Q: What does SCAN give for body-centered cubic niobium metal?
A: The unit cell volume (2 atoms) is 35.84 Å³.

Task: estimate the HISS result for In5P2Bi3 [#119].
Answer: cell volume V 640.9 Å³ and number of formula units Z 2